calcium zirconium iron silicide CaZrFe₄Si₄ [No. 123]
functional: r2SCAN meta-GGA
calcium electric field gradient (V_zz): -0.54 ×10²¹ V/m²
η of the EFG at Ca: 0.00
absolute value of the nuclear quadrupole coupling constant of calcium: 0.534 MHz
highest Ca NQR frequency: 0.114 MHz
zirconium electric field gradient (V_zz): -2.02 ×10²¹ V/m²
η of the EFG at Zr: 0.00